Simulation summary

Compound, Space group, Functional, Result
Chevrel-phase ThMo6S8, -, r²SCAN, modulus of the molybdenum nuclear quadrupole coupling e²Qq/h 1.67 MHz; highest-frequency Mo NQR line 0.444 MHz
La2Y2O, P4/mmm, r²SCAN+rVV10, single-crystal elastic constant C11 84.7 GPa; single-crystal elastic constant C12 27.0 GPa; single-crystal elastic constant C13 44.1 GPa; single-crystal elastic constant C33 126 GPa; single-crystal elastic constant C44 47.5 GPa; single-crystal elastic constant C66 43.5 GPa